First-principles data

cubic Laves phase GdFe₂; PBE; magnetic moment per formula unit: 3.67 μB
monoclinic Mg₃Nb₂O₈ (P2₁/c); r2SCAN; total spin moment: 0.00 μB/formula unit
tetragonal BaMg₂Sb₂ (I4/mmm); r2SCAN+rVV10; total magnetic moment per formula unit: 0.00 μB
D022 VNi₃ (I4/mmm); PBE0; net magnetic moment: 0.00 μB/formula unit
tetragonal CoNi₂Al₃ (P4/mmm); LDA; magnetic moment per formula unit: 0.00 μB
Li2MgMnSc2O6 (Fddd); r2SCAN+U; total magnetic moment: 0.00 μB per formula unit
orthorhombic LiNiF₄ (Cmc2₁); r2SCAN+U; magnetic moment: 0.00 μB/formula unit
CsBrF4 (I4/mcm); HSE06; magnetic moment per formula unit: 0.00 μB
CuAl2-type Fe₂B; PBEsol; net moment: 3.36 μB/formula unit
tetragonal SrCuPF (P4/nmm); r2SCAN+rVV10; magnetic moment: 0.00 μB/formula unit
CaC2 (Pnma); r2SCAN; net moment per formula unit: 0.00 μB
orthorhombic YCoGe₂ (Cmcm); r2SCAN; total spin moment: 0.00 μB per formula unit